Formula; Symmetry; Functional; Result
orthorhombic Ge (germanium); No. 63; DFT (LDA); "unit cell volume 565.5 Å³; number of atoms in the cell 24"
trigonal ZnCN₂ (zinc carbodiimide); No. 152; DFT-r2SCAN; "unit-cell volume 158.2 Å³; number of formula units Z 3"
orthorhombic As₃La₂SY₂; No. 65; DFT-r2SCAN; "volume of the conventional unit cell 423.7 Å³; number of atoms in the cell 16"
Sc3Zr3NiSb2; P-62m; DFT-PBEsol; unit cell volume (9 atoms) 188.6 Å³
orthorhombic Co₃VZn₂; No. 65; DFT-r2SCAN; volume of the conventional unit cell (Z = 4) 280.6 Å³
monoclinic Ca₃Ge₂Pd₄; No. 12; DFT-r2SCAN; unit-cell volume (Z = 2) 374.6 Å³
Li2PbGeS4; I-42m; r2SCANh; "unit cell volume 333.1 Å³; number of atoms in the cell 16; volume per atom 20.82 Å³"
trigonal CuI (copper monoiodide); No. 156; r2SCAN+rVV10; "unit cell volume (12 atoms) 314.0 Å³; volume per atom 26.17 Å³"
tetragonal NbPd₂Zr₃; No. 123; r2SCAN-L; "conventional cell volume 115.7 Å³; number of formula units Z 1; volume per atom 19.28 Å³"
tetragonal NbO₆Sr₂Ti; No. 123; DFT (LDA); "unit-cell volume 121.4 Å³; number of atoms in the cell 10; volume per atom 12.14 Å³"
tetragonal ordered Ti₀.₅Zr₀.₅O₂; No. 115; MACE-MPA-0 (machine-learned potential); "unit-cell volume 66.38 Å³; number of atoms in the cell 6"
tetragonal PbS₅Sn₄; No. 139; WC; "unit cell volume 491.3 Å³; number of atoms in the cell 20; volume per atom 24.57 Å³"
cubic Cu₄RhSc; No. 216; DFT (LDA); "unit cell volume (Z = 4) 302.3 Å³; volume per atom 12.60 Å³"
monoclinic Cl₃H₃O₂; No. 8; r2SCAN+D4; "unit cell volume 280.2 Å³; number of formula units Z 2"
Pb2SnGeP4; I-4; SCAN0; "conventional cell volume 405.1 Å³; number of atoms in the cell 16; volume per atom 25.32 Å³"
scrutinyite-type tin(IV) oxide; -; r2SCANh; unit-cell volume (12 atoms) 140.9 Å³
Y2RuCoZn; Imm2; DFT-r2SCAN; unit cell volume (10 atoms) 189.5 Å³
cubic GaNiPdTi; No. 216; SevenNet-0 (machine-learned potential); cell volume (16 atoms) 225.7 Å³
orthorhombic Ge₂La₂TaZr; No. 71; PET-OMat-S (machine-learned potential); "volume of the unit cell 296.2 Å³; number of formula units Z 2; volume per atom 24.69 Å³"
Ga2AlN2P; P3m1; DFT-r2SCAN; cell volume (Z = 1) 82.74 Å³
monoclinic BiO₂ (dibismuth tetroxide); No. 15; PET-OMat-S (machine-learned potential); volume of the unit cell (24 atoms) 357.6 Å³
tI32-BaGe₃; -; DFT-HSE06; unit cell volume (32 atoms) 775.5 Å³
trigonal S₂Se₈Sn₃W₂; No. 156; rev-vdW-DF2; "unit cell volume 349.9 Å³; number of formula units Z 1"
orthorhombic B₂FeO₄; No. 60; DFT-r2SCAN; "cell volume 282.8 Å³; number of formula units Z 4"
RbTlPb2Se6; P1; DFT-r2SCAN; "volume of the conventional unit cell 338.6 Å³; number of atoms in the cell 10"
triclinic GeMgN₄SiZn; No. 1; DFT-PBEsol; "unit cell volume (16 atoms) 175.8 Å³; volume per atom 10.99 Å³"
monoclinic CeK₂NpTe₄; No. 10; r2SCAN+rVV10; cell volume (Z = 1) 298.2 Å³
zinc-blende aluminium antimonide; -; DFT (LDA); volume of the conventional unit cell (Z = 4) 227.2 Å³
tetragonal NiPtTa₄; No. 124; PET-OMat-S (machine-learned potential); "unit cell volume (12 atoms) 200.7 Å³; volume per atom 16.73 Å³"
Nb2W2Se5Te3; Pm; PBE+D3(BJ); "unit cell volume 264.7 Å³; number of formula units Z 1"
tetragonal Hf₃Pd₅; No. 123; DFT-r2SCAN; cell volume (Z = 1) 137.4 Å³
trigonal PtS₃TeZr; No. 156; r2SCAN+D3(BJ); unit-cell volume (6 atoms) 137.2 Å³